Computed values

Mg2TiNbO6 [R3] was studied in HSE06 (remark: another spin order may be lower), where its total spin moment per formula unit equals 1.0 μB.

Within r²SCAN+U+rVV10, NiSc2SbO6 [I212121] is found to have a total spin moment per formula unit of 0.00 μB.